Computed values

## CaRuO$_4$ (I4$_1$/a)
hybrid DFT (HSE06) results
remark: not the ground state
largest single-site spin moment (m$_{max}$): 1.152 μB

## Ag$_2$CuF$_4$ (Cmce), biaxially strained by +0.5% in the (001) plane
RS-DDH results
largest single-site spin moment (m$_{max}$): 0.785 μB

## Ta$_2$Mn$_2$FeAl (Cmcm)
PET-OMat-S (machine-learned potential) results
K$_0$: 184 GPa

## Mg4In15Ga (P4/mmm)
DFT (r2SCAN) results
formation energy: -0.04 eV atom⁻¹

## non-crystalline Si$_{17.5}$Al$_{10.2}$Hf$_{7.4}$O$_{65}$
r2SCAN+rVV10 results
remark: a learned potential made the glass
harmonic vibrational heat capacity per unit mass at 100 K: 0.184 kJ/(kg K)
harmonic vibrational heat capacity per unit mass at 150 K: 0.290 kJ/(kg K)
harmonic vibrational heat capacity per unit mass at 200 K: 0.379 kJ/(kg K)
harmonic vibrational heat capacity per unit mass at 250 K: 0.453 kJ/(kg K)
harmonic vibrational heat capacity per unit mass at room temperature: 0.512 kJ/(kg K)
harmonic vibrational heat capacity per unit mass at 400 K: 0.599 kJ/(kg K)

## TiSe$_3$ (Cmcm)
DFT (LDA) results
DOS near E$_F$ (about ±0.2 eV): 0.180 states/eV per atom

## La$_3$IrS$_2$ (I4/mmm)
r2SCAN+rVV10 results
Drude plasma frequency: 3.84 eV
rms Fermi velocity ⟨v_F²⟩^(1/2): 4.92 ×10⁵ m/s
product of resistivity and mean free path: 18.1 ×10⁻¹⁶ Ω m²
minimum plasma frequency: 2.84 eV
ω$_p$,max: 4.25 eV
resistivity–mean free path product along the best axis: 15.0 ×10⁻¹⁶ Ω m²

## TiNbSn4 (I4/mcm)
DFT (r2SCAN) results
real part ε$_1$ of the complex permittivity for 633 nm light: 2.1
dielectric loss factor ε″ at 633 nm wavelength: 18

## ScMgRh$_2$ (Fm$\bar{3}$m)
DFT (r2SCAN) results
K$_0$: 141 GPa

## Pd$_5$BiAs (P4/mmm)
DFT (r2SCAN) results
magnetic moment per atom: 0.00 μ_B/atom

## Sn2STe (R-3m)
SCAN+rVV10 results
ΔE (vs. Amm2 phase): -18.45 meV/atom

## tantalum (110) [Im$\bar{3}$m]/CaTa$_4$O$_{11}$ (11$\bar{2}$0) [P6$_3$22] interface
r2SCAN+rVV10 results
minimum interfacial distance: 1.99 angstrom

## BaSc24S25 (I4/m)
DFT (r2SCAN) results
cell volume per atom: 18.2 Å³/atom

## CaSn$_2$S$_3$ (I4/mmm)
HSE06+SOC results
Seebeck coefficient at zero doping and 300 K with 1/τ(E) ∝ DOS(E): 600 μV/K
Seebeck coefficient at zero doping and 600 K with 1/τ(E) ∝ DOS(E): 256 μV/K
Seebeck coefficient at zero doping and 900 K with 1/τ(E) ∝ DOS(E): 152 μV/K

## crystalline IrNi on amorphous HfO2
r2SCAN with HSE06 band edges results
remark: a learned potential made the glass; doubtful
Φ$_{Bp}$: 3.064 eV

## Fe9Al15O32 (C2)
hybrid DFT (HSE06) results
calculated E$_{gap}$: 1.82 eV

## W$_2$Mn$_3$Si (R$\bar{3}$m)
DFT (r2SCAN) results
DOS at the Fermi level (SOC included): 0.51 per eV per atom
E$_{coh}$ with spin-orbit coupling: 5.05 eV atom⁻¹

## K$_2$CdBr$_2$Cl$_2$ (C2/m)
hybrid DFT (HSE06) results
calculated E$_{gap}$: 4.53 eV

## KWO(P2O7) (P21/c)
r2SCAN+U results
K-site V$_{zz}$: 2.08 ×10²¹ V/m²
η of the EFG at K: 0.15
magnitude of e²qQ/h at the K site: 3.03 MHz
highest zero-field quadrupole resonance frequency of the K nuclei: 1.52 MHz
W-site V$_{zz}$: -3.85 ×10²¹ V/m²
η of the EFG at W: 0.26

## TiCoCuZn (F$\bar{4}$3m)
DFT (r2SCAN) results
number of 3d electrons per zinc atom in filled states: 9.9
Zn 3d-band center vs. E$_F$ (occupied states): -7.31 eV

## Mn3Fe9CoNi2 (Cm)
HSEsol results
remark: doubtful: it includes the strain energy of another functional's geometry
ΔE$_{mix}$ vs. R3m MnFe$_3$Ni and R3m MnFe$_3$Co: -104.6 meV/atom

## gadolinium titanate (100) [Fd$\bar{3}$m]/cadmium selenide (11$\bar{2}$0) [P6$_3$mc] junction
r2SCAN+rVV10 with HSE06 band edges results
remark: 4f levels left out
barrier height for holes going from Gd$_2$Ti$_2$O$_7$ to CdSe: -1.40 eV
barrier height for electrons going from CdSe to Gd$_2$Ti$_2$O$_7$: 1.63 eV

## zinc-blende InP (F-43m), S on P's site next to interstitial H
hybrid DFT (HSE06) results
E$_{bind}$ (S$_{P}^{+1}$ + H$_{i}^{+1}$ -> (S$_{P}$-H$_{i}$)$^{+2}$, positive if bound): -0.41 eV
E$_{bind}$ (S$_{P}^{+1}$ + H$_{i}^{-1}$ -> (S$_{P}$-H$_{i}$)$^{0}$, positive if bound): 0.58 eV

## Ti$_6$ON$_2$ (P$\bar{3}$1m)
DFT (r2SCAN) results
magnetic moment per atom: 0.00 μ_B/atom